Simulation summary

Within r2SCAN meta-GGA, RuSn2 in I4/mcm is found to have a cell volume (Z = 4) of 235.5 Å³ and a volume per atom of 19.62 Å³.